SrPdAl2 (space group P21/m, monoclinic); r2SCAN meta-GGA; electronic density of states near the Fermi level (within about 0.4 eV): 0.437 states/eV per atom; isotropic shear modulus μ (Hill approximation): 34.71 GPa; Young's modulus (Voigt–Reuss–Hill average): 86.42 GPa; isotropic Poisson ratio (VRH): 0.245; polycrystalline longitudinal sound velocity: 4.742 km/s; transverse wave speed cT in a polycrystalline solid: 2.756 km/s
Li9BiSb2 (space group Immm, orthorhombic), ε_biax = -0.75% in the (001) plane; HSE06 hybrid DFT (remark: doubtful); me*: 0.33 m₀
Mn2WGe (space group I4/mmm, tetragonal); r2SCAN meta-GGA; ρλ along the worst axis: 18.7 ×10⁻¹⁶ Ω m²
Au4Ag3Al (space group P4/mmm, tetragonal), Va_Au (q = 0) defect (13-fold site), pure-element reservoirs, 32-atom supercell; TM (remark: doubtful: it includes the strain energy of another functional's geometry); E_f: 1.18 eV
KCaBr3 (space group Pnma, orthorhombic), 300 K; r2SCAN+rVV10; cubic anharmonic force as a percentage of the harmonic force at classical thermal displacements: 28; percentage contribution of four-phonon processes to the scattering of heat-carrying phonons: 25; percentage of lattice thermal conductivity from wave-like tunnelling: 35
CsRb2SrCl5 (space group Immm, orthorhombic); r2SCAN+rVV10; E_form: -2.46 eV atom⁻¹
FrBaAsSe4 (space group P21/m, monoclinic); r2SCAN+rVV10; EFG Vzz (Fr): -15.7 ×10²¹ V/m²; quadrupole asymmetry parameter for francium: 0.56; EFG Vzz (Ba): -6.85 ×10²¹ V/m²; quadrupole asymmetry parameter for barium: 0.28; magnitude of CQ(Ba): 39.1 MHz; highest ν_NQR(Ba): 19.8 MHz
Cs2LuGaO4 (space group I-4, tetragonal); r2SCANh; average volume per atom: 20.2 Å³ per atom
LaCo2Al10 (space group Cmcm, orthorhombic); r2SCAN meta-GGA; computed energy gap: 0.00 eV
matlockite-type SmOCl, negative charge carriers (e⁻); HSE06 hybrid DFT; S (300 K, doping 1e+18 cm⁻³): -407 μV K⁻¹; S (300 K, doping 1e+19 cm⁻³): -216 μV K⁻¹; S (300 K, doping 1e+20 cm⁻³): -69 μV K⁻¹
Hf5Mn4Pd (space group P4/mmm, tetragonal); r2SCAN meta-GGA; N(EF) including spin-orbit coupling: 0.60 per eV per atom
Ra2MgTeO6 (space group Fm-3m); r2SCAN meta-GGA; r2SCAN gap without SOC: 2.56 eV
PdGa on O-terminated diamond(111); r2SCAN with HSE06 band edges (remark: this method failed its lab check); n-type Schottky barrier height: 4.23 eV; p-type Schottky barrier height: 1.06 eV
Sc2TeSe (space group P63/mmc); r2SCAN meta-GGA; real permittivity ε′ at 633 nm: -4.3; imaginary relative permittivity (2nk) at 633 nm: 8.6
RbYS2(0001)/Ba2ZrS4(110) interface; r2SCAN+rVV10; work of separation per unit area: 0.264 J/m²; shortest film–substrate distance: 3.50 angstrom
NiCoPd2Te6 (space group R3, rhombohedral); r2SCAN meta-GGA; E_form: -0.19 eV atom⁻¹
Ti2CuAl3 (space group R-3m, rhombohedral), ε_biax = +0.75% in the (11-20) plane; r2SCAN meta-GGA; strain component in the direction normal to (11-20): -0.352 %
BiRuTe (space group P21/c), at 600 K; r2SCAN meta-GGA; κph ∥ a: 5.2 W/m-K; κL,b: 5.3 W/m-K; κ_lat (c axis): 5.4 W/m-K
(100)-oriented HgZnTe2 surface (space group P-4m2, tetragonal), HgTe termination above ZnTe and, on the other side, ZnTe termination above HgTe; r2SCAN+rVV10; mean E_surf: 0.34 J/m²; mean surface stress (fxx + fyy)/2 (tension positive): 0.4 N/m
Gd4GaSbS9 (space group Aea2, orthorhombic); r2SCAN shifted to the HSE06 gap; a-axis refractive index at 589 nm: 2.91; real part of the refractive index for E ∥ b at 589 nm: 2.83; c-axis refractive index at 589 nm: 2.75
In2Ga2PSb3 (space group P3m1, trigonal), uniaxial strain ε = +0.8% along [0001]; DFT (PBEsol); average volume per atom: 29.4 Å³ per atom
Y2TiN2 (space group Pnma, orthorhombic); r2SCAN meta-GGA; average volume per atom: 15.7 Å³ per atom
YF3 (space group P63/m, hexagonal), p-type carriers; HSE06+SOC; S (900 K, doping 1e+18 cm⁻³): 881 μV K⁻¹; S (900 K, doping 1e+19 cm⁻³): 683 μV K⁻¹; S (900 K, doping 1e+20 cm⁻³): 485 μV K⁻¹; S (900 K, doping 1e+21 cm⁻³): 291 μV K⁻¹
CsBaPTe4 (space group P21/m); r2SCAN+rVV10; formation energy relative to the convex hull: 60 meV per atom; energy of cohesion: 3.26 eV atom⁻¹; crystal density: 4.83 g/cm^3; energy of formation including the spin-orbit interaction: -0.897 eV atom⁻¹